DFT results

| compound | symmetry | functional | remark | result |
|---|---|---|---|---|
| Hf3Ir2PdAl3 | P-62m | DFT-PBE | - | volume of the conventional unit cell 155.2 Å³; number of formula units Z 1 |
| Ti3NbFe2B | Fd-3m | DFT-PBE | - | conventional cell volume 1561 Å³; number of atoms in the cell 112 |
| SrIrPdGaSn | P4/nmm | DFT-r2SCAN | - | unit cell volume 210.4 Å³; number of atoms in the cell 10 |
| V12Cr2FeRu | I4/mmm | DFT-PBEsol | - | cell volume V 396.7 Å³; number of formula units Z 2; volume per atom 12.40 Å³ |
| BAlPSb | P3m1 | MACE-MPA-0 (machine-learned potential) | - | unit cell volume 70.88 Å³; number of atoms in the cell 4 |
| BaY2O4 | Fd-3m | SevenNet-l3i5 (machine-learned potential) | - | cell volume 1018 Å³; number of formula units Z 8 |
| CoAlCl6 | C2/c | optB88-vdW | - | volume of the conventional unit cell 661.7 Å³; number of formula units Z 4; volume per atom 20.68 Å³ |
| MgZnTe2 | P-4m2 | DFT-PBE | - | cell volume V 127.9 Å³; number of formula units Z 1 |
| 3R-WS2 | R3m | MACE-MPA-0+D3(BJ) (machine-learned potential) | - | volume of the unit cell (hexagonal axes) 159.1 Å³; number of atoms in the cell 9 |
| RbTlTe2 | I-4m2 | DFT-r2SCAN | - | unit cell volume 317.7 Å³; number of atoms in the cell 8; volume per atom 39.71 Å³ |
| tetragonal AgI | P4/nmm | PBE+D3(BJ) | - | unit cell volume 120.3 Å³; number of atoms in the cell 4 |
| Pd7Ag | Fm-3m | EAM (force field) | - | unit-cell volume (Z = 4) 478.0 Å³; volume per atom 14.94 Å³ |
| LaAgSb2 | P4/nmm | DFT-r2SCAN | - | volume of the unit cell 215.0 Å³; number of atoms in the cell 8 |
| Sc6Cu4AlIn | I4/mmm | DFT-HSE06 | - | unit cell volume 446.5 Å³; number of atoms in the cell 24; volume per atom 18.60 Å³ |
| CdCuW2O8 | P2 | DFT-PBE | - | cell volume V 148.1 Å³; number of atoms in the cell 12 |
| FeNi5Sb | P4/mmm | DFT-r2SCAN | - | unit cell volume (Z = 1) 90.09 Å³ |
| PdS6Br2 | P-1 | r2SCAN+rVV10 | - | unit cell volume (Z = 1) 212.7 Å³ |
| Ag2SiTe3 | Cc | DFT-r2SCAN | - | unit cell volume 729.3 Å³; number of atoms in the cell 24; volume per atom 30.39 Å³ |
| Cd5Be3Se4Te4 | R3m | DFT-PBEsol | - | unit-cell volume (hexagonal axes) 1275 Å³; number of formula units Z 3 |
| HfMnRhCo | F-43m | DFT-r2SCAN | - | volume of the conventional unit cell (Z = 4) 237.6 Å³; volume per atom 14.85 Å³ |
| AlPO4 | P4_2/m | DFT-r2SCAN | - | unit cell volume 190.1 Å³; number of atoms in the cell 12; volume per atom 15.84 Å³ |
| AgPd3O3 | Pmm2 | DFT-r2SCAN | - | unit cell volume (Z = 1) 93.03 Å³; volume per atom 13.29 Å³ |
| rhombohedral BaTiO3 | R3m | rigid-ion Morse (force field) | doubtful | unit cell volume (hexagonal axes, 15 atoms) 192.4 Å³; volume per atom 12.82 Å³ |
| Fr2NaAsF6 | Fm-3m | DFT-r2SCAN | - | cell volume (Z = 4) 730.0 Å³ |